[r2SCAN+DMFT at 600 K with a fixed double counting] FeNiAs [P4/nmm], double counting: fixed, bands: r2scan, kelvin: 600: magnetic ions' share of the states at the poorer edge of the gap by DMFT, taken as 0 if there is no gap or a wide band sets it = 0.00 %
[r2SCAN with spin–orbit coupling] CrV3S6 [P6322]: spin magnetisation = 0.21 T
[DFT (r2SCAN)] La3Ir2Ge7 [Cmmm]: electrons per atom (filled shells, La 5d) = 2.2, band centre from the Fermi level (filled shells, La 5d) = -2.89 eV, electrons per atom (filled shells, La 4f) = 0.2, band centre from the Fermi level (filled shells, La 4f) = -1.65 eV, electrons per atom (filled shells, Ir 5d) = 8.0, band centre from the Fermi level (filled shells, Ir 5d) = -3.26 eV
[vdW-DF3-opt1] CaZnSeTe [R3m]: lowest optical phonon at the zone centre (negative if imaginary) = 15.01 cm⁻¹
[r2SCAN+rVV10] CsRb3K2Sb2 [P3m1]: energy above hull = 19 meV/atom, cohesive energy = 1.88 eV/atom, density = 3.17 g/cm³, formation energy with spin-orbit coupling = -0.547 eV/atom
[r2SCAN with spin–orbit coupling] Sn2As2Te5 [P-3m1] (remark: The undoped crystal's own electrons and holes change the coefficient by 10 μV/K or more up to 10¹⁹ per cm³ at 300 K, up to 10²⁰ at 600 K and up to 10²⁰ at 900 K, and the second set's often at heavier doping and lower temperature too. Those values hang on the gap, and on giving electrons and holes the same relaxation time. r2SCAN usually makes a gap too narrow): undoped carriers of each sign (300 K) = 3.5e+18 per cm³, undoped carriers of each sign (600 K) = 2.7e+19 per cm³, undoped carriers of each sign (900 K) = 7.7e+19 per cm³
[DFT (r2SCAN)] Au8Zn2Sn [C2/m]: unscreened plasma energy of free electrons = 6.31 eV, least unscreened plasma energy over polarisations = 6.03 eV, plasmonic quality −ε1/ε2 at 633 nm = 1.1, sunlight absorbed by an opaque piece = 26 %, daylight through a 10 nm film = 30 %, width of hyperbolic range = 0.00 eV
[DFT (r2SCAN)] Co3BeAl2(0001) surface [P-3m1], non-spin-polarized: surface energy = 3.1 J/m²
[DFT (r2SCAN)] LaRh3Sb [Imma]: reflectance (450 nm) = 51 %, reflectance (550 nm) = 56 %, reflectance (633 nm) = 59 %, reflectance (650 nm) = 59 %
[DFT (r2SCAN)] MgPt6Sn [P4/mmm]: interband ε2 (0.5 eV) = 22, interband ε2 (0.75 eV) = 33, interband ε2 (1 eV) = 31, interband ε2 (1.25 eV) = 24, interband ε2 (1.5 eV) = 31, interband ε2 (2 eV) = 33
[DFT (r2SCAN)] Cs3Re2OF10 [I4/mmm]: field gradient Vzz (Re) = 24.6 ×10²¹ V/m², field gradient's asymmetry (Re) = 0.20, quadrupole coupling size (Re) = 1153 MHz, highest NQR line (Re) = 343 MHz, field gradient Vzz (O) = -4.26 ×10²¹ V/m², field gradient's asymmetry (O) = 0.14
[DFT (r2SCAN)] Ni5Zn4Al [P4/mmm]: shear modulus = 63.1 GPa, Young's modulus = 169 GPa, Poisson ratio = 0.34, density = 8.32 g/cm³, hydrostatic bulk modulus = 171 GPa, universal anisotropy index = 4.8
[DFT (PBEsol)] LiYSSe [R3m]: elastic Debye temperature = 321.3 K
[DFT (r2SCAN)] Zn4AsPN6 [Cm]: lowest optical phonon at the zone centre (negative if imaginary) = 126.9 cm⁻¹
[r2SCAN, against HSE06's band edges] Bi14Mo5O36 [C2], Na(i) defect: defect's donor level, below the conduction-band bottom = 0.83 eV, defect's deepest level, from the nearer band edge = 0.83 eV
[r2SCAN with HSE06 band edges] ZnAl10O16 [R3m], Li(Zn) defect (remark: further charges may be stable): transition level above valence band (0/-1) = 1.43 eV, transition level below conduction band (0/-1) = 4.98 eV